* Mg$_{3}$ZnIn (space group C2/m): DFT-r2SCAN shear modulus μ 17.9 GPa, Young's modulus of elasticity 47.7 GPa, lateral contraction ratio ν 0.33, volumetric mass density 4.06 g cm⁻³, bulk modulus (K) 47.6 GPa, elastic anisotropy (universal index) 1.0
* Zr$_{4}$CN$_{3}$ (space group R-3m), +3% shear strain between [0001] and [1-100]: DFT (LDA) mean density of states in a window of roughly ±0.2 eV centred on E$_{F}$ 0.300 states/eV per atom
* Au$_{5}$Ag$_{4}$Sb (space group P3m1): PBEsol+D3 mean density of states in a window of roughly ±0.2 eV centred on E$_{F}$ 0.271 states/eV per atom
* In7SnBi2 (space group P-1): r²SCAN+rVV10 ρλ along the worst axis 14.9 ×10⁻¹⁶ Ω m²